Simulation summary

Q: What does DFT (r2SCAN) give for Ce1 Ge3 Pd5 [Pnma]?
A: The Ce 5d partial density of states at the Fermi level per eV per Ce atom is 0.61, the Ce 4f partial density of states at the Fermi level per eV per Ce atom is 0.53, the Pd 4d partial density of states at the Fermi level per eV per Pd atom is 0.22, the Ge 4s partial density of states at the Fermi level per eV per Ge atom is 0.024 and the Ge 4p partial density of states at the Fermi level per eV per Ge atom is 0.40.